DFT results

With r2SCAN, of the electrons alone, at long wavelengths, we obtain for TiZr5Hf6Ba12O36 (C2/m, No. 12) a refractive index of 2.123 and a birefringence of 0.001.
With PBE+U, we obtain for potassium dimolybdate (P-1, No. 2) (remark: of the electrons alone, at long wavelengths) a refractive index of 1.77 and a birefringence of 0.224.
With r2SCAN meta-GGA, we obtain for Nb3Sb2Te5 (I-43m, No. 217) a refractive index of 4.648.